DFT results

Task: estimate the r2SCAN+SOC result for monoclinic HgN3 [P2_1/c].
Answer: spin splitting of the valence band 0.00 meV, valence-band spin-splitting constant 0.00 eV Å, SOC-induced conduction-band spin splitting 0.00 meV and conduction-band spin-splitting coefficient α 0.00 eV Å

Task: estimate the r2SCAN+SOC result for monoclinic SrCeSiO5 [C2/c].
Answer: spin splitting of the valence band 0.00 meV, valence-band spin-splitting constant 0.00 eV Å, SOC-induced conduction-band spin splitting 0.00 meV and conduction-band spin-splitting coefficient α 0.00 eV Å